Calculated properties

PBEsol run on magnesium carbide (MgC2) (space group P4_2/mnm), (001) in-plane biaxial strain of -0.5% finished: E_strain = 0.498 meV atom⁻¹, ⟨σ_∥⟩ (tension positive) = -1.224 GPa
r2SCAN run on Sr2Au3Ga2 intermetallic (space group Cmcm) finished: real part of the relative permittivity at 633 nm = -6.0, imaginary relative permittivity (2nk) at 633 nm = 13
r2SCAN run on titanium vanadium carbide (TiVC) (space group I-42d) finished: spectral reflectance R(λ) at 450 nm = 48 %, spectral reflectance R(λ) at 550 nm = 51 %, spectral reflectance R(λ) at 633 nm = 52 %, spectral reflectance R(λ) at 650 nm = 53 %
r2SCAN run on CaCuP4O12 (space group C2/c), T/K = 300 finished: ρc_v = 2.09 MJ/(m³ K)
r2SCAN run on yttrium gallium oxide (Y4Ga2O9) (space group Pbcn) finished: mean atomic volume = 12.6 A^3/atom
r²SCAN with spin–orbit coupling run on indium gallium aluminum sulfide (InGa2AlS6) (space group C2/c), negative charge carriers (e⁻) finished: (PF/τ)_max (300 K, abs(S) ≥ 100 μV/K) = 4.8 ×10¹⁰ W/(m K² s)
r2SCAN run on lithium lanthanum aluminum selenide (Li2LaAlSe4) (space group I-42m) finished: mean atomic volume = 23.0 A^3/atom
r2SCAN run on LiSiB6(110) (space group Cmce), B termination above B and LiSiB4, from the bulk band edges finished: surface electron affinity (EA) = 2.93 eV
r²SCAN+U run on titanium vanadium oxide (TiV2O6) (space group C2/m) finished: Néel transition temperature = 22 K, mean-field ordering temperature = 53 K, Curie–Weiss temperature = 47 K, energy width of the spin-wave spectrum = 58 meV, largest spin-wave velocity = 2.3 km/s, slowest spin-wave velocity v_sw = 0.93 km/s
PET-MAD-S 1.6 (machine-learned potential) run on NbS2H (space group R3m), two-dimensional crystal, 1L nanosheet (remark: doubtful: it includes the strain energy of another functional's geometry) finished: enthalpy of formation = -0.92 eV per atom
r²SCAN+U run on YTi0.75Mn0.25O3 (space group Pnma), random alloy finished: mean absolute spin magnetic moment within Ti atomic spheres = 0.47 μB, mean absolute spin magnetic moment within Mn atomic spheres = 4.10 μB
r²SCAN+rVV10 with HSE06 band edges run on WSSe on HfSe2 (remark: this method failed a lab check: barrier for holes) finished: E_v(HfSe2) - E_v(WSSe) = -0.625 eV
HSE06 with spin–orbit coupling run on C18H15AgN4O4 (space group P-1), negative charge carriers (e⁻) (remark: The electrons are so heavy that they may hop rather than move in bands, which the calculation assumes) finished: 300 K Seebeck coefficient when doped to 1e+18 carriers per cubic centimeter = -743 uV/K, 300 K Seebeck coefficient when doped to 1e+19 carriers per cubic centimeter = -544 uV/K, 300 K Seebeck coefficient when doped to 1e+20 carriers per cubic centimeter = -345 uV/K, 300 K Seebeck coefficient when doped to 1e+21 carriers per cubic centimeter = -139 uV/K
r²SCAN with HSE06's shift run on amorphous germanium-arsenic-tellurium-sulfur (8 at.% Ge, 15 at.% As, 9 at.% Te and 68 at.% S) (remark: a learned potential made the glass) finished: optical constant n at 1550 nm = 2.426
r²SCAN with HSE06 band edges run on rock-salt MgO, C at the Mg position (C(Mg)) (remark: further charges may be stable) finished: (+2/+1) defect level above the top of the valence band = 2.85 eV, (+2/+1) defect level below the bottom of the conduction band = 3.69 eV, (+1/0) defect level above the top of the valence band = 3.92 eV, (+1/0) defect level below the bottom of the conduction band = 2.62 eV, (0/-2) defect level above the top of the valence band = 4.76 eV, (0/-2) defect level below the bottom of the conduction band = 1.78 eV
r2SCAN run on gadolinium molybdenum oxide (Gd2MoO6) (space group I4_1/acd), T/K = 600 finished: κ_L,a = 2.1 W/(m K), κ_ph ∥ b = 2.1 W/(m K), lattice thermal conductivity along [001] = 1.2 W/(m K)
r2SCAN run on Sc2CuIn8 intermetallic (space group P4/mmm) finished: mean atomic volume = 22.2 A^3/atom
r²SCAN with HSE06 band edges run on Mg3HgS4 (space group P-43m), interstitial Mg, in the growth that favours it most finished: defect formation energy at the valence band maximum (q = +2) = -1.38 eV, defect formation energy at the valence band maximum (q = 0) = 3.69 eV
the study of adsorption in HSE06 (starting from r²SCAN's structures) run on Ni2ZnAl (space group Fm-3m), (110) surface finished: adsorption energy E_ads of COOH calculated with the HSE06 hybrid functional = -1.29 eV, adsorption energy E_ads of HCOO calculated with the HSE06 hybrid functional = -1.62 eV, ΔE_ad(COOH) − ΔE_ad(HCOO) from hybrid DFT (HSE06) = 0.33 eV
vdW-DF2 run on RbCrCl3 (space group C2/c), (100) surface, 12.0 Å film (remark: not the ground state; doubtful: it includes the strain energy of another functional's geometry) finished: surface energy γ = 0.22 J/m2
HSE06 run on Ca3Sc2Si3O12 garnet finished: theoretical energy gap = 6.04 eV
r2SCAN run on yttrium nickel indium silicide (Y4Ni2InSi4) (space group C2/m) finished: mean atomic volume = 19.1 A^3/atom
r²SCAN+rVV10 run on C12H4F6 (space group C2/c) finished: single-axis rms displacement u_rms (C, 0 K) = 0.063 Å, single-axis rms displacement u_rms (H, 0 K) = 0.138 Å, single-axis rms displacement u_rms (F, 0 K) = 0.075 Å
r2SCAN run on PtAuInBi (space group P3m1) finished: volumetric mass density = 13.07 g/cm³, decomposition energy (negative if stable) = 36 meV atom⁻¹, cohesive energy (E_coh) = 3.75 eV per atom, density of states at the Fermi energy = 0.40 per eV per atom
r2SCAN run on CmSeCl (space group Pnma) finished: electron mass parallel to the a-axis = 0.73 m_e, m_e* along b = 0.76 m_e, electron effective mass m_e* along the c direction = 1.0 m_e
r2SCAN run on zirconium platinum tin germanide (Zr2Pt2SnGe) (space group Pm), 119Sn Mössbauer spectrum finished: average Mössbauer isomer shift (IS) referenced to CaSnO3 or SnO2 = 1.49 mm/s
r2SCAN run on barium lanthanum bismuth oxide (Ba2LaBiO6) (space group P2_1/c) finished: elastic constant C11 = 182 GPa, elastic constant C12 = 98.3 GPa, elastic constant C13 = 81.9 GPa, elastic constant C22 = 175 GPa, elastic constant C23 = 61.9 GPa, elastic constant C33 = 196 GPa
r2SCAN run on Sr2YSbO6 (space group P21/c), at 300 K finished: upper cut-off frequency enclosing 50% of the integrated spectral thermal conductivity κ(ω) = 58 cm-1, upper cut-off frequency enclosing 90% of the integrated spectral thermal conductivity κ(ω) = 182 cm-1
r2SCAN run on Sc4Hf3Zr intermetallic (space group C2/m) finished: product of resistivity and electron mean free path along the least favourable axis = 15.8 ×10⁻¹⁶ Ω m², degree of spin polarization of the current = -2 %
r²SCAN+rVV10 with HSE06 band edges run on zinc telluride (ZnTe) (space group F-43m), antisite Te on the Zn sublattice (Te(Zn)), at the allowed chemical potentials that minimize its formation energy finished: formation energy (E_F = E_g/2) = 1.92 eV
r2SCAN run on magnesium mercury sulfide (MgHgS2) (space group P3m1) finished: convex hull distance ΔE_hull = 40 meV atom⁻¹, cohesive energy (E_coh) = 2.94 eV per atom, volumetric mass density = 4.93 g/cm³, energy of formation including the spin-orbit interaction = -0.926 eV per atom
r²SCAN+rVV10 run on 2D heterostructure MoSeTe/PtSeTe finished: interfacial binding energy (E_b) = 15.6 meV/Å², vertical distance between the layers = 3.90 Å, interface dipole barrier = -0.108 eV